First-principles data

* Ag₂GeHgO₄ (Fmm2, No. 42), n-type carriers: r²SCAN + SOC (remark: The undoped crystal's own electrons and holes change the coefficient by 10 μV/K or more up to 10¹⁹ per cm³ at 300 K, up to 10²⁰ at 600 K and up to 10²⁰ at 900 K, and the second set's often at heavier doping and lower temperature too. Those values hang on the overlap, and on giving electrons and holes the same relaxation time. r2SCAN can close a real gap. HSE06 gives these bands a gap of 0.81 eV) highest power factor over relaxation time (300 K) 1.2 ×10¹⁰ W/(m K² s), highest power factor over relaxation time (600 K) 4.2 ×10¹⁰ W/(m K² s), highest power factor over relaxation time (900 K) 8.7 ×10¹⁰ W/(m K² s)
* lithium aluminum diselenide (Pna2₁, No. 33), n-type carriers: HSE06 + SOC highest power factor over relaxation time (with a coefficient of at least 100 microvolt per K, 300 K) 18 ×10¹⁰ W/(m K² s)
* CuInSiTe₄ (I-4, No. 82), holes: r²SCAN + SOC (remark: The undoped crystal's own electrons and holes change the coefficient by 10 μV/K or more up to 10¹⁸ per cm³ at 900 K, and the second set's often at heavier doping and lower temperature too. Those values hang on the gap, and on giving electrons and holes the same relaxation time. r2SCAN usually makes a gap too narrow. HSE06 gives these bands a gap of 1.51 eV) highest power factor over relaxation time (with a coefficient of at least 100 microvolt per K, 300 K) 6.0 ×10¹⁰ W/(m K² s)
* O₅SbTa (C2/c, No. 15), n-type carriers: r²SCAN + SOC highest power factor over relaxation time (300 K) 7.0 ×10¹⁰ W/(m K² s), highest power factor over relaxation time (600 K) 22 ×10¹⁰ W/(m K² s), highest power factor over relaxation time (900 K) 37 ×10¹⁰ W/(m K² s)
* tetragonal Ruddlesden-Popper Hf₂O₇Sr₃, holes: HSE06 + SOC highest power factor over relaxation time (300 K) 10 ×10¹⁰ W/(m K² s), highest power factor over relaxation time (600 K) 29 ×10¹⁰ W/(m K² s), highest power factor over relaxation time (900 K) 39 ×10¹⁰ W/(m K² s)
* OSr₂Te (P4/nmm, No. 129), n-type carriers: r²SCAN + SOC highest power factor over relaxation time (300 K) 3.2 ×10¹⁰ W/(m K² s), highest power factor over relaxation time (600 K) 8.8 ×10¹⁰ W/(m K² s), highest power factor over relaxation time (900 K) 15 ×10¹⁰ W/(m K² s)
* Bi₂O₂S₃Sr₂ (C2/m, No. 12), holes: HSE06 + SOC highest power factor over relaxation time (with a coefficient of at least 100 microvolt per K, 300 K) 4.8 ×10¹⁰ W/(m K² s)
* Al₂AsSb (P-4m2, No. 115), n-type carriers: HSE06 + SOC highest power factor over relaxation time (300 K) 4.5 ×10¹⁰ W/(m K² s), highest power factor over relaxation time (600 K) 18 ×10¹⁰ W/(m K² s), highest power factor over relaxation time (900 K) 41 ×10¹⁰ W/(m K² s)
* 3R-copper aluminum dioxide, n-type carriers: HSE06 + SOC highest power factor over relaxation time (300 K) 13 ×10¹⁰ W/(m K² s), highest power factor over relaxation time (600 K) 40 ×10¹⁰ W/(m K² s), highest power factor over relaxation time (900 K) 72 ×10¹⁰ W/(m K² s)
* O₆PtSr₄ (R-3c, No. 167), holes: HSE06 + SOC (remark: The holes are so heavy that they may hop rather than move in bands, which the calculation assumes) highest power factor over relaxation time (300 K) 6.4 ×10¹⁰ W/(m K² s), highest power factor over relaxation time (600 K) 5.8 ×10¹⁰ W/(m K² s), highest power factor over relaxation time (900 K) 5.5 ×10¹⁰ W/(m K² s)
* Ag₂Se₃Si (Cmc2₁, No. 36), n-type carriers: r²SCAN + SOC highest power factor over relaxation time (300 K) 1.7 ×10¹⁰ W/(m K² s), highest power factor over relaxation time (600 K) 4.5 ×10¹⁰ W/(m K² s), highest power factor over relaxation time (900 K) 8.0 ×10¹⁰ W/(m K² s)
* LaGaTeO6 (P-31c), holes: r²SCAN + SOC highest power factor over relaxation time (300 K) 19 ×10¹⁰ W/(m K² s), highest power factor over relaxation time (600 K) 21 ×10¹⁰ W/(m K² s), highest power factor over relaxation time (900 K) 20 ×10¹⁰ W/(m K² s)
* Ba6Te2Se3S (C2/m), holes: HSE06 + SOC highest power factor over relaxation time (with a coefficient of at least 100 microvolt per K, 300 K) 5.2 ×10¹⁰ W/(m K² s)
* KPt₂Se₃ (R-3m, No. 166), holes: r²SCAN + SOC (remark: The undoped crystal's own electrons and holes change the coefficient by 10 μV/K or more up to 10¹⁹ per cm³ at 900 K, and the second set's often at heavier doping and lower temperature too. Those values, of which some even have their sign reversed, hang on the gap, and on giving electrons and holes the same relaxation time. r2SCAN usually makes a gap too narrow. HSE06 gives these bands a gap of 1.44 eV) highest power factor over relaxation time (300 K) 12 ×10¹⁰ W/(m K² s), highest power factor over relaxation time (600 K) 22 ×10¹⁰ W/(m K² s), highest power factor over relaxation time (900 K) 27 ×10¹⁰ W/(m K² s)
* BiLaOSe₂ (P4/nmm, No. 129), holes: HSE06 + SOC highest power factor over relaxation time (with a coefficient of at least 100 microvolt per K, 300 K) 15 ×10¹⁰ W/(m K² s), highest power factor over relaxation time (with a coefficient of at least 100 microvolt per K, 600 K) 25 ×10¹⁰ W/(m K² s)
* Sr2ScNbO6 (C2/m), electrons: r²SCAN + SOC highest power factor over relaxation time (300 K) 25 ×10¹⁰ W/(m K² s), highest power factor over relaxation time (600 K) 63 ×10¹⁰ W/(m K² s), highest power factor over relaxation time (900 K) 95 ×10¹⁰ W/(m K² s)
* TiSe5 (Cmcm), holes: r²SCAN + SOC (remark: The undoped crystal's own electrons and holes change the coefficient by 10 μV/K or more up to 10¹⁹ per cm³ at 300 K, up to 10¹⁹ at 600 K and up to 10²⁰ at 900 K, and the second set's often at heavier doping and lower temperature too. Those values, of which some even have their sign reversed, hang on the gap, and on giving electrons and holes the same relaxation time. r2SCAN usually makes a gap too narrow) highest power factor over relaxation time (with a coefficient of at least 100 microvolt per K, 600 K) 13 ×10¹⁰ W/(m K² s)
* AsGaInP (R3m, No. 160), n-type carriers: r²SCAN + SOC (remark: The undoped crystal's own electrons and holes change the coefficient by 10 μV/K or more up to 10¹⁸ per cm³ at 600 K and up to 10¹⁹ at 900 K, and the second set's often at heavier doping and lower temperature too. Those values hang on the gap, and on giving electrons and holes the same relaxation time. r2SCAN usually makes a gap too narrow. HSE06 gives these bands a gap of 0.61 eV) highest power factor over relaxation time (with a coefficient of at least 100 microvolt per K, 300 K) 0.98 ×10¹⁰ W/(m K² s), highest power factor over relaxation time (with a coefficient of at least 100 microvolt per K, 600 K) 3.4 ×10¹⁰ W/(m K² s)
* BiCuF₂S (Cmcm, No. 63), n-type carriers: HSE06 + SOC highest power factor over relaxation time (with a coefficient of at least 100 microvolt per K, 300 K) 3.9 ×10¹⁰ W/(m K² s), highest power factor over relaxation time (with a coefficient of at least 100 microvolt per K, 600 K) 15 ×10¹⁰ W/(m K² s)
* Ga2GeSe (I-42d), holes: r²SCAN + SOC (remark: The undoped crystal's own electrons and holes change the coefficient by 10 μV/K or more up to 10¹⁸ per cm³ at 900 K, and the second set's often at heavier doping and lower temperature too. Those values hang on the gap, and on giving electrons and holes the same relaxation time. r2SCAN usually makes a gap too narrow. HSE06 gives these bands a gap of 1.14 eV) highest power factor over relaxation time (with a coefficient of at least 100 microvolt per K, 300 K) 15 ×10¹⁰ W/(m K² s)
* AgGaSSe (Cc, No. 9), holes: HSE06 + SOC highest power factor over relaxation time (with a coefficient of at least 100 microvolt per K, 300 K) 7.4 ×10¹⁰ W/(m K² s)
* NaCdSb (Pnma), electrons: HSE06 + SOC highest power factor over relaxation time (with a coefficient of at least 100 microvolt per K, 300 K) 6.0 ×10¹⁰ W/(m K² s), highest power factor over relaxation time (with a coefficient of at least 100 microvolt per K, 600 K) 24 ×10¹⁰ W/(m K² s), highest power factor over relaxation time (with a coefficient of at least 100 microvolt per K, 900 K) 59 ×10¹⁰ W/(m K² s)
* AgSbTeO6 (P-31c), holes: r²SCAN + SOC (remark: The undoped crystal's own electrons and holes change the coefficient by 10 μV/K or more up to 10¹⁸ per cm³ at 600 K and up to 10²⁰ at 900 K, and the second set's often at heavier doping and lower temperature too. Those values, of which some even have their sign reversed, hang on the gap, and on giving electrons and holes the same relaxation time. r2SCAN usually makes a gap too narrow. HSE06 gives these bands a gap of 1.85 eV) highest power factor over relaxation time (300 K) 44 ×10¹⁰ W/(m K² s)
* moganite (SiO2) (C2/c), holes: r²SCAN + SOC (remark: The holes are so heavy that they may hop rather than move in bands, which the calculation assumes) highest power factor over relaxation time (300 K) 15 ×10¹⁰ W/(m K² s), highest power factor over relaxation time (600 K) 20 ×10¹⁰ W/(m K² s), highest power factor over relaxation time (900 K) 21 ×10¹⁰ W/(m K² s)
* CaMg₂Sb₂ (P-3m1, No. 164), holes: r²SCAN + SOC (remark: The undoped crystal's own electrons and holes change the coefficient by 10 μV/K or more up to 10¹⁸ per cm³ at 900 K, and the second set's often at heavier doping and lower temperature too. Those values hang on the gap, and on giving electrons and holes the same relaxation time. r2SCAN usually makes a gap too narrow. HSE06 gives these bands a gap of 1.14 eV) highest power factor over relaxation time (with a coefficient of at least 100 microvolt per K, 300 K) 3.2 ×10¹⁰ W/(m K² s)
* HP3-silicon(IV) sulfide, n-type carriers: HSE06 + SOC highest power factor over relaxation time (with a coefficient of at least 100 microvolt per K, 300 K) 7.3 ×10¹⁰ W/(m K² s), highest power factor over relaxation time (with a coefficient of at least 100 microvolt per K, 600 K) 34 ×10¹⁰ W/(m K² s)
* C₅H₁₂CuIN₂S (P-1, No. 2), holes: r²SCAN + SOC (remark: The holes are so heavy that they may hop rather than move in bands, which the calculation assumes) highest power factor over relaxation time (300 K) 7.2 ×10¹⁰ W/(m K² s), highest power factor over relaxation time (600 K) 13 ×10¹⁰ W/(m K² s), highest power factor over relaxation time (900 K) 14 ×10¹⁰ W/(m K² s)
* augelite Al₂H₃O₇P, n-type carriers: r²SCAN + SOC highest power factor over relaxation time (300 K) 2.9 ×10¹⁰ W/(m K² s), highest power factor over relaxation time (600 K) 8.2 ×10¹⁰ W/(m K² s), highest power factor over relaxation time (900 K) 15 ×10¹⁰ W/(m K² s)
* F₆KNaTh (P-3, No. 147), holes: HSE06 + SOC (remark: The holes are so heavy that they may hop rather than move in bands, which the calculation assumes) highest power factor over relaxation time (300 K) 5.3 ×10¹⁰ W/(m K² s), highest power factor over relaxation time (600 K) 5.1 ×10¹⁰ W/(m K² s), highest power factor over relaxation time (900 K) 4.7 ×10¹⁰ W/(m K² s)
* Ba₄BiInO₈ (Cmmm, No. 65), holes: r²SCAN + SOC highest power factor over relaxation time (300 K) 11 ×10¹⁰ W/(m K² s), highest power factor over relaxation time (600 K) 19 ×10¹⁰ W/(m K² s), highest power factor over relaxation time (900 K) 23 ×10¹⁰ W/(m K² s)
* uranyl metaborate (C2/c, No. 15), n-type carriers: HSE06 + SOC (remark: The electrons are so heavy that they may hop rather than move in bands, which the calculation assumes) highest power factor over relaxation time (300 K) 1.6 ×10¹⁰ W/(m K² s), highest power factor over relaxation time (600 K) 1.8 ×10¹⁰ W/(m K² s), highest power factor over relaxation time (900 K) 1.6 ×10¹⁰ W/(m K² s)
* Ba₂GeO₂S₂ (P2₁/m, No. 11), n-type carriers: r²SCAN + SOC highest power factor over relaxation time (300 K) 4.1 ×10¹⁰ W/(m K² s), highest power factor over relaxation time (600 K) 15 ×10¹⁰ W/(m K² s), highest power factor over relaxation time (900 K) 29 ×10¹⁰ W/(m K² s)